Q: What does BEEF-vdW give for Mn2Fe2Al7 in C2/m?
A: The magnetic moment per atom is 0.57 μ_B/atom.

Q: What does HSE06 + spin-orbit coupling give for hole transport in ZnTe in P6$_{4}$22, no. 181?
A: The 300 K Seebeck coefficient when doped to 1e+18 carriers per cubic centimeter is 440 uV/K, the 300 K Seebeck coefficient when doped to 1e+19 carriers per cubic centimeter is 243 uV/K and the 300 K Seebeck coefficient when doped to 1e+20 carriers per cubic centimeter is 76 uV/K.